Crystal  Space group  Method  Result
CsYVCl6  P312  r²SCAN+U+rVV10  mean V spin magnetic moment including the spin polarization it induces 3 μ_B
CrSe3  P21/m  r²SCAN+rVV10  mean Cr spin magnetic moment including the spin polarization it induces 2 μ_B
La2Co2SiC  Immm  DFT-r2SCAN  mean Co spin magnetic moment including the spin polarization it induces 0.61 μ_B
BaGdCuTe2Se  Cmcm  r²SCAN+rVV10  mean Gd spin magnetic moment including the spin polarization it induces 7 μ_B
Y2NiCoO6  P21/c  DFT-r2SCAN  mean Ni spin magnetic moment including the spin polarization it induces 1.76 μ_B; mean Co spin magnetic moment including the spin polarization it induces 1.24 μ_B
BaRh(SO4)2  P-1  DFT-r2SCAN  mean Rh spin magnetic moment including the spin polarization it induces 1 μ_B
CrNi5Pd2  I4/mmm  DFT-r2SCAN  mean Cr spin magnetic moment including the spin polarization it induces 5.4 μ_B
SrAg3Mn4O12  Im-3  DFT-r2SCAN  mean Mn spin magnetic moment including the spin polarization it induces 3.42 μ_B
BaEu2(PO4)2  R-3m  r²SCAN+U  mean Eu spin magnetic moment including the spin polarization it induces 6.99 μ_B
FeNb2S4  P-3m1  DFT-r2SCAN  mean Fe spin magnetic moment including the spin polarization it induces 3.49 μ_B
Ba2RuN3  Cmce  DFT-r2SCAN  mean Ru spin magnetic moment including the spin polarization it induces 0.71 μ_B
NiSbF  Pmmn  DFT-r2SCAN  mean Ni spin magnetic moment including the spin polarization it induces 0.23 μ_B
Sr2Y2Cu2O7  Ima2  DFT-r2SCAN  mean Cu spin magnetic moment including the spin polarization it induces 0.63 μ_B
Li4MnNbW2O12  P1  r²SCAN+U  mean Mn spin magnetic moment including the spin polarization it induces 4 μ_B
Ba2NiF6  I4/mmm  r²SCAN+U  mean Ni spin magnetic moment including the spin polarization it induces 2 μ_B
SrBiRuO6  P-31c  DFT-r2SCAN  mean Ru spin magnetic moment including the spin polarization it induces 2.8 μ_B
NaBaCrCl6  P312  r²SCAN+U+rVV10  mean Cr spin magnetic moment including the spin polarization it induces 3 μ_B
Na2MgNiF6  P21/c  r²SCAN+U  mean Ni spin magnetic moment including the spin polarization it induces 2 μ_B
Cs3KMn2Br8  P-3m1  r²SCAN+U+rVV10  mean Mn spin magnetic moment including the spin polarization it induces 5 μ_B
Cr3TeO8  P63mc  r²SCAN+U  mean Cr spin magnetic moment including the spin polarization it induces 2.6 μ_B
huntite-type GdFe3(BO3)4  -  r²SCAN+U  mean Gd spin magnetic moment including the spin polarization it induces 7 μ_B; mean Fe spin magnetic moment including the spin polarization it induces 5 μ_B
CrSnF4  I41md  r²SCAN+U  mean Cr spin magnetic moment including the spin polarization it induces 4 μ_B
CoMnB2O5  P-1  r²SCAN+U  mean Co spin magnetic moment including the spin polarization it induces 3 μ_B; mean Mn spin magnetic moment including the spin polarization it induces 5 μ_B
ZnVO(SeO3)2  P21/c  r²SCAN+U  mean V spin magnetic moment including the spin polarization it induces 1 μ_B